{"compound": "SiGe", "space_group": "Iba2", "method": "DFT (r2SCAN)", "average distance from Ge to its 4 nearest neighbors [angstrom]": 2.441}